Computed values

According to r2SCAN+rVV10, melt-quenched amorphous Zr24.2Y7.3Hf3.1O65.5 (remark: a learned potential made the glass) has an average BEC of Hf of 4.94 e, an average BEC of O of -2.54 e, an average BEC of Y of 3.97 e and an average BEC of Zr of 5.07 e.